First-principles data

r²SCAN+rVV10 gives SrPd2Bi2 in P4/nmm a percentage change in lattice constant a for a volume change of 1% of 0.40 and a percent expansion of the c axis for 1% volume expansion of 0.20.